Computed values

KAuI6 [P-1] was studied in r2SCAN+rVV10 shifted to the HSE06 gap, where its long-wavelength refractive index equals 2.66, its high-frequency dielectric constant ε_∞ equals 7.06, its refractive index at 589 nm equals 3.47, its long-wavelength Δn equals 0.382, its 589 nm birefringence equals 0.847 and its direct absorption onset at α = 1 μm⁻¹ equals 1.73 eV.

Within DFT (r2SCAN), Na3CoCr3Se8 [R-3m] is found to have a saturation magnetization of 0.30 T and an electron spin polarisation at ε_F of 43 %.

Within DFT (r2SCAN), RbPbVO₄ [No. 11] is found to have an n-type DOS effective mass of 8.7 mₑ, a N_C (300 K) of 6.4e+20 cm^-3, an energy separation to the next conduction band of 0.00 eV, an effective mass of holes of 2.7 mₑ, a hole DOS mass m_dh of 5.3 mₑ and an effective density of states for holes at T = 300 K of 3.1e+20 cm^-3.

Within DFT (r2SCAN), Ta4W3Pt [Pmmm] is found to have an average QTAIM atomic volume of Ta of 14.3 Å^3, an average QTAIM atomic volume of W of 18.7 Å^3 and an average QTAIM atomic volume of Pt of 20.9 Å^3.

Within DFT (r2SCAN), Na2CeNpS4 [P2/m] is found to have an n-type DOS effective mass of 1.1 mₑ, a N_C (300 K) of 2.7e+19 cm^-3, an energy offset of the next same-spin conduction band of 0.01 eV, a hole DOS mass m_dh of 28 mₑ, an effective density of states for holes at T = 300 K of 3.7e+21 cm^-3 and an energy offset ΔE to the next same-spin valence band of 0.43 eV.

BaYAgTe₂Se [No. 63] was studied in r2SCAN+rVV10, where its average volume per atom equals 30.0 Å3/atom.

Experimentally, RbCoF3 (phase not stated) has an ordered moment of 3 μB (for Co, 4.2 K). Within hybrid DFT (HSE06), cubic perovskite RbCoF₃ is found to have a Co spin moment of 2.66 Bohr magnetons.

Within DFT (r2SCAN), SrCu4P3 [P4/mmm] is found to have an EFG V_zz (Sr) of 0.13 ×10²¹ V/m², a Sr-site field-gradient asymmetry parameter of 0.00, a Sr quadrupolar coupling constant C_Q (absolute value) of 0.937 MHz, a highest ν_NQR(Sr) of 0.156 MHz, an EFG V_zz (Cu) of 0.78 ×10²¹ V/m² and a Cu-site field-gradient asymmetry parameter of 0.44.

KAsO₃ [No. 2] was studied in DFT (r2SCAN) (remark: without LO-TO splitting), where its ω_max(Γ) equals 961 1/cm.

Ba₃In₂NpO₉ [No. 164] was studied in DFT (r2SCAN), where its Np–O nearest-neighbor distance equals 2.06 Å, its In–O nearest-neighbor distance equals 2.10 Å and its Ba–O nearest-neighbor distance equals 2.84 Å.

Within hybrid DFT (HSE06), Ag₅Cu₃(PO₄)₄ [No. 15] is found to have a calculated electronic band gap of 0.68 eV.

Within r2SCAN+U, Fe₃W(PO₄)₆ [No. 146] is found to have an avg. Bader charge (Fe) of 2.11 e, an avg. Bader charge (W) of 3.35 e, an avg. Bader charge (P) of 3.90 e and an avg. Bader charge (O) of -1.38 e.

SrPuO₄ [No. 12] was studied in DFT (r2SCAN), where its mean Sr on-site force constant equals 137 N/m, its mean Pu on-site force constant equals 525 N/m and its mean O on-site force constant equals 163 N/m.

Within DFT (r2SCAN), Mg₂CuF₈ [No. 12] is found to have a density of 3.685 g/cm³, a nearest-neighbor distance averaged over all atoms of 1.884 Å, an a-axis lattice constant of 8.887 Å, a lattice constant b of 6.592 Å, a lattice parameter c of 4.075 Å and a conventional-cell β of 94.21 degrees.

Within DFT (r2SCAN), FrAsO₂ [No. 57] is found to have an arsenic 4s occupation number per atom of 1.3, a barycentre of the filled part of the As 4s band referenced to the valence band edge E_v of -6.87 eV, an arsenic 4p occupation number per atom of 1.8, a barycentre of the filled part of the As 4p band referenced to the valence band edge E_v of -3.32 eV, an oxygen 2p occupation number per atom of 5.0 and a barycentre of the filled part of the O 2p band referenced to the valence band edge E_v of -2.39 eV.

YRh₃B₂ [No. 191] was studied in PBEsol+DMFT, where its largest persistent d-electron local moment in the paramagnet equals 0.058 Bohr magnetons, its instantaneous d-shell moment (maximum over sites) equals 1.246 Bohr magnetons and its quasiparticle mass enhancement factor m*/m_b equals 1.062.

BiCuO(AsO₄) [No. 2] was studied in r2SCAN+U, where its E_form equals -1.33 eV atom⁻¹.

Ni12ZnSi3 [P4/mmm] was studied in DFT (r2SCAN), where its average QTAIM atomic volume of Ni equals 10.5 Å^3, its average QTAIM atomic volume of Zn equals 10.3 Å^3 and its average QTAIM atomic volume of Si equals 10.7 Å^3.

WPt [No. 51] was studied in DFT (r2SCAN), where its lowest zone-centre optic mode frequency (negative when imaginary) equals 88.39 1/cm.

Within DFT (r2SCAN), Sr2CaTaO6 [P21/c] is found to have an E_form of -3.05 eV atom⁻¹.

In₂CuCrS₄ [No. 38] was studied in DFT (r2SCAN), where its average volume per atom equals 22.5 Å3/atom.

strontium-intercalated graphite (SrC₆) was studied in DFT (r2SCAN), where its interband contribution to ε_2 at 3 eV equals 1.7 and its interband contribution to ε_2 at 5 eV equals 2.0.

KSr3Cu4Cl12 [R32] was studied in r2SCAN+U+rVV10, where its average volume per atom equals 30.4 Å3/atom.

Sn (100) on top of CaO (100) was studied in r2SCAN+rVV10, where its smallest cross-interface atomic separation equals 2.23 Å and its dipole-induced potential shift at the interface equals 1.61 eV.

In₃Ir₂Ag [No. 123] was studied in DFT (r2SCAN), where its average volume per atom equals 17.9 Å3/atom.

Within DFT (r2SCAN), SrBiO₃ [No. 148] is found to have a reflection dip wavelength λ_dip of 400 nm and a reflectivity at the dip wavelength of 12 %.

a MnCoAl₂(110) slab [No. 123] was studied in DFT (r2SCAN), where its surface energy σ equals 1.98 J/m^2.

BeSiAsP [No. 24] (temperature: 600 K) was studied in DFT (r2SCAN), where its frequency ω at which the normalized cumulative κ_L of 100 nm grains reaches 50% equals 111 1/cm and its frequency ω at which the normalized cumulative κ_L of 100 nm grains reaches 90% equals 203 1/cm.

Gd₃Mn₂C₆ [No. 176] was studied in DFT (r2SCAN), where its electronic DOS at the Fermi energy equals 0.22 per eV per atom.

a-HfO₂–Al₂O₃–La₂O₃–SiO₂ (77.9 mol% HfO₂, 13.4 mol% Al₂O₃, 2.9 mol% La₂O₃, 5.8 mol% SiO₂) was studied in r2SCAN with HSE06's shift (remark: a learned potential made the glass), where its calculated Tauc bandgap E_g equals 5.598 eV and its refractive index at 633 nm equals 1.969.

KSrLaCl₆ [No. 163] was studied in r2SCAN+rVV10, where its La–Cl nearest-neighbor distance equals 2.80 Å, its Sr–Cl nearest-neighbor distance equals 2.89 Å and its K–Cl nearest-neighbor distance equals 3.12 Å.

The Si-Na pair (Si(Zn)–Na(Zn)) in B4 ZnO was studied in DFT (r2SCAN) (remark: a level of Na_Zn may be missing), where its pair binding energy for Na(Zn)′ + Si(Zn)•• -> (Na(Zn)–Si(Zn))• (> 0 is attractive) equals 1.11 eV.